SnPt$_6$Te$_2$ (I4mm, tetragonal)
functional: DFT-r2SCAN
ε$_2$^inter(3 eV): 12
ε$_2$^inter(5 eV): 7.1

Al$_5$PdIrSr (Imm2, orthorhombic)
functional: DFT-r2SCAN
ε$_2$^inter(3 eV): 9.6
ε$_2$^inter(5 eV): 6.9

NbTa$_2$B$_6$ (P6/mmm, hexagonal)
functional: DFT-r2SCAN
ε$_2$^inter(0.5 eV): 57
ε$_2$^inter(0.75 eV): 30
ε$_2$^inter(1 eV): 23
ε$_2$^inter(1.25 eV): 18
ε$_2$^inter(1.5 eV): 17
ε$_2$^inter(2 eV): 17

PdY$_5$S$_4$ (C2/m, monoclinic)
functional: DFT-r2SCAN
ε$_2$^inter(3 eV): 3.5
ε$_2$^inter(5 eV): 5.4

LaB$_2$C$_2$ (I4/mcm, tetragonal)
functional: DFT-r2SCAN
ε$_2$^inter(0.5 eV): 2.4
ε$_2$^inter(0.75 eV): 0.79
ε$_2$^inter(1 eV): 0.52
ε$_2$^inter(1.25 eV): 0.81
ε$_2$^inter(1.5 eV): 2.0
ε$_2$^inter(2 eV): 6.1

RhBa$_4$O$_2$ (Cmcm, orthorhombic)
functional: r2SCAN+rVV10
ε$_2$^inter(3 eV): 6.5
ε$_2$^inter(5 eV): 4.5

AgPd$_9$Sb$_2$ (P4/mmm, tetragonal)
functional: DFT-r2SCAN
ε$_2$^inter(3 eV): 11
ε$_2$^inter(5 eV): 5.9

V2IrAl (F-43m)
functional: DFT-r2SCAN
ε$_2$^inter(3 eV): 24
ε$_2$^inter(5 eV): 9.9